First-principles data

When CsMgPdF5 (space group Imma) is calculated with r²SCAN, the r2SCAN gap without the coupling is 1.26 eV.
When La2Pt4In3Ge (space group P-4m2) is calculated with r²SCAN, the states at Fermi level with spin-orbit coupling is 0.56 per eV per atom.
We ran r²SCAN on Ca4AgGa (space group C2/c) and found that its absorption of a small sphere in water (400 to 700 nm) is 51 μm²/μm³ and its absorption of a small sphere in water (700 to 1350 nm) is 5.9 μm²/μm³.
We ran LAK on Hf4AsGeN2 (space group P-6m2) (remark: doubtful: it includes the strain energy of another functional's geometry) and found that its energy of formation is -1.16 eV per atom.
We ran PBEsol on Cd2InN (space group R-3m) and found that its lowest optical phonon at the zone centre (negative if imaginary) is 40.37 cm⁻¹, its resistivity from phonons at 300 K (in the basal plane) is 34.28 μΩ cm, its resistivity from phonons at 300 K (along c) is 60.04 μΩ cm, its electron-phonon coupling constant λ is 0.876 and its electrons' mean free path at 300 K is 4.501 nm.
When BaPt2Zn2 (space group I4/mmm) is calculated with HSE06, the density of states within about 0.2 eV of the Fermi level is 0.256 states/eV per atom.
When K2NpBr2Cl4 (space group C2/m) is calculated with r²SCAN+rVV10, the effective density of valence states at 300 K is 8.6e+20 per cm³, the distance to the next valence band of its spin is 0.00 eV and the distance to the valence top of the other spin is 0.97 eV.
When LaBiS3 (space group P21/c) is calculated with r²SCAN+rVV10, the volume is 26.0 Å³ per atom.